{"compound": "Ga₂IrRhSr", "space_group": "I4̄m2, #119", "method": "DFT-r2SCAN", "calculated band gap with SOC [eV]": 0.00}
{"compound": "Al₄Co₆VMn", "space_group": "I4/mmm, #139", "method": "PET-OMat-S (machine-learned potential)", "shear sound speed (polycrystalline) [km s⁻¹]": 3.826, "Debye temperature derived from elastic moduli [K]": 557.6}
{"compound": "AlW₂Si₃", "space_group": "P4mm, #99", "method": "DFT-r2SCAN", "net spin moment [μB per atom]": 0.0}
{"compound": "NaClO3", "space_group": "P213", "method": "DFT-r2SCAN", "E above hull [meV atom⁻¹]": 121, "atomization energy per atom [eV atom⁻¹]": 2.91, "density [g/cm^3]": 2.53, "expt.": "density 2.49 g/cm³ (FeSi type)"}
{"compound": "ZrCuSiAs-type ZnLaAsO", "system": "vacant oxygen site (Vac_O), at the chemical potential limit most favorable to the defect", "method": "r2SCAN with HSE06 band edges", "remark": "further charges may be stable", "defect formation enthalpy with the Fermi energy at midgap [eV]": 1.11}
{"compound": "Pd₆Ni₆Y", "space_group": "Immm, #71", "method": "r2SCAN with spin–orbit coupling", "mL(Y) with spins along the c direction [μB]": -0.001}
{"compound": "Al₆WMoTi₄", "space_group": "C2/m, #12", "system": "[010] axis strained uniaxially by +0.8%", "method": "DFT-r2SCAN", "distance from tungsten to the furthest atom in its first coordination sphere [angstrom]": 2.935, "strain averaged over the two transverse directions [%]": -0.263}
{"compound": "PtCo₂Tc", "space_group": "Cmcm, #63", "system": "double counting: fixed, bands: pbesol, kelvin: 600", "method": "PBEsol+DMFT at 600 K with a fixed double counting, paramagnetic", "DMFT-calculated electronic gap of the paramagnet [eV]": 0.0, "mass renormalisation factor within DMFT": 1.55, "DMFT Sommerfeld coefficient per mole of formula units [mJ/(mol K²)]": 21.1, "maximum single-axis long-lived local moment of the paramagnetic phase from DMFT [μB]": 0.43, "largest single-axis instantaneous local moment from dynamical mean-field theory [μB]": 1.76}
{"compound": "La₃Ba", "space_group": "P4/mmm, #123", "method": "BEEF-vdW", "C13 [GPa]": 13.72, "C33 [GPa]": 32.05, "C44 [GPa]": 12.56, "isotropic Poisson ratio (VRH)": 0.260, "aggregate compressional wave velocity VP [km s⁻¹]": 2.504, "shear sound speed (polycrystalline) [km s⁻¹]": 1.425}
{"compound": "K3Ni2O4", "space_group": "Cmcm", "method": "r2SCAN+U", "density [g/cm^3]": 3.45, "signed distance to the hull of all other phases (positive above) [meV atom⁻¹]": -11}
{"compound": "LaFeN2", "space_group": "P3121", "system": "(0001) surface, ending in half a plane of La over N, from the bulk band edges", "method": "DFT-r2SCAN", "surface ionization potential (IP) [eV]": 3.4}
{"compound": "TiIn₂KBr₆", "space_group": "P1̄, #2", "method": "r2SCAN+U+rVV10", "hole effective mass at 7° from the a axis [m_0]": 0.95, "hole effective mass mh* at 20° to the [11̄1̄] axis [m_0]": 2.3, "hole effective mass mh* at 19° from the (001) normal [m_0]": 5.5}
{"compound": "CaZn₂As₂(0001) [P3̄m1] on top of MoS₂(0001) [P6₃/mmc]", "method": "r2SCAN+rVV10", "interfacial work of separation [J m⁻²]": 0.38, "shortest interfacial contact distance [angstrom]": 2.76, "interface dipole Δ [eV]": 0.05}
{"compound": "MoHoB₄", "space_group": "Pbam, #55", "method": "DFT-r2SCAN", "effective hole mass along the crystallographic c axis [m_0]": 0.22, "hole effective mass along the a axis [m_0]": 0.68, "hole effective mass along the b axis [m_0]": 2.3}
{"compound": "NaMgVCl6", "space_group": "P-31c", "method": "r2SCAN+U", "Curie–Weiss temperature [K]": 0.42}
{"compound": "melt-quenched amorphous Se₅₀As₂₇Si₂₃", "method": "r2SCAN with HSE06's shift", "remark": "a learned potential made the glass; this method failed a lab check: Tauc gap, between like materials", "calculated Tauc gap energy ET [eV]": 1.972}
{"compound": "Pd₉La₂Ca", "space_group": "R3̄m, #166", "method": "DFT-r2SCAN", "average Bader volume per Ca atom [Å^3]": 14.2, "average Bader volume per La atom [Å^3]": 20.7, "average Bader volume per Pd atom [Å^3]": 19.2}
{"compound": "ZnAuPdNb", "space_group": "P4mm, #99", "method": "DFT-r2SCAN", "volume-normalized absorption cross section of a small nanosphere in water (400–700 nm) [μm²/μm³]": 18, "volume-normalized absorption cross section of a small nanosphere in water (700–1350 nm) [μm²/μm³]": 4.2}
{"compound": "AgScS2", "space_group": "R-3m", "system": "temperature: 600, bands: hse06, carriers: holes, doping: 19", "method": "r2SCAN's bands fitted to HSE06's (with spin-orbit coupling)", "Eg of the adopted band structure in HSE06 with spin-orbit interaction [eV]": 2.45}
{"compound": "2H-WSe2", "space_group": "P63/mmc", "system": "La on W's site", "method": "DD-RSH-CAM", "remark": "further charges may be stable", "emission linewidth at 300 K for electron capture by the 0 charge state [eV]": 0.18}
{"compound": "NbRb₂I₂Cl₄", "space_group": "Fmmm, #69", "method": "r2SCAN+rVV10", "magnitude of the spin contribution to the niobium magnetic moment in the presence of SOC [μB]": 0.61}
{"compound": "AlInSr₂O₅", "space_group": "P2₁/m, #11", "method": "DFT-r2SCAN", "calculated minimum direct band gap [eV]": 3.25}
{"compound": "Ni₃Pt₄Pd", "space_group": "I4/mmm, #139", "system": "+0.5% isotropic strain within the (110) plane", "method": "DFT-PBEsol", "volume [A^3/atom]": 13}
{"compound": "Cd₃HgSe₂Te₂", "space_group": "Cmm2, #35", "method": "DFT-PBEsol", "lowest q = 0 optical phonon frequency ν_opt (minus sign if imaginary) [cm-1]": 21.14, "lattice thermal conductivity (κxx + κyy + κzz)/3 at 300 K [W m-1 K-1]": 1.607, "orientation-averaged phonon thermal conductivity at 300 K for isotopically pure material [W m-1 K-1]": 1.616}